Computed values

hexagonal WSi₂; a learned potential, quasi-harmonic to first order, at constant pressure, on a structure that the potential relaxed and DFT didn't; constant-pressure heat capacity at 300 K from a machine-learning potential: 64.8 J/(mol K); vs observed: WSi2 (I4/mmm): heat capacity = 64.27 J/(mol K) (298.15 K)
Cs2PbZnF6 in Fm-3m; a learned potential, quasi-harmonic to first order, at constant pressure, on a structure that the potential relaxed and DFT didn't; constant-pressure heat capacity at 300 K from a machine-learning potential: 238 J/(mol K)
orthorhombic CaHfO3 in Pnma; a learned potential, quasi-harmonic to first order, at constant pressure, without any electrons' part, on a structure that the potential relaxed and DFT didn't; constant-pressure heat capacity at 300 K from a machine-learning potential: 100.5 J/(mol K)
YMnAsO6 in P312; a learned potential, quasi-harmonic to first order, at constant pressure, without any electrons' part, on a structure that the potential relaxed and DFT didn't; constant-pressure heat capacity at 300 K from a machine-learning potential: 157.5 J/(mol K)